{"compound": "Au2Cd3", "space_group": "P-3m1", "system": "wavelength: 248, thickness: 10", "method": "r2SCAN, for the best-conducting or the mean polarisation", "lowest plasmon energy ħω_p (highest-conductivity or averaged polarization) [eV]": 7.05}